{"formula": "Ag2AlInSc4 (10-10)", "sg": "No. 166", "case": "7.0 Å thin film", "xc": "r²SCAN+D3(BJ)-ATM", "density of states N(E) averaged over approximately E_F ± 0.2 eV [states/eV per atom]": 0.892}